r2SCAN run on PbSnSSe (R3m, #160), at a pressure of 4.5 GPa finished: lowest optical phonon at the zone centre (negative if imaginary) = 58.90 cm⁻¹
r2SCAN run on CsH2N (P2_1/m, #11) finished: lowest optical phonon at the zone centre (negative if imaginary) = 34.99 cm⁻¹, mean electronic relative permittivity = 2.744, long-wavelength refractive index (mean over directions) = 1.656
r2SCAN run on dolomite-type BaB2TiO6 (R-3) finished: lowest optical phonon at the zone centre (negative if imaginary) = 88.98 cm⁻¹
SevenNet-0 (machine-learned potential) run on AgNi2In (P6_3/mmc, #194) finished: lowest optical phonon at the zone centre (negative if imaginary) = 33.10 cm⁻¹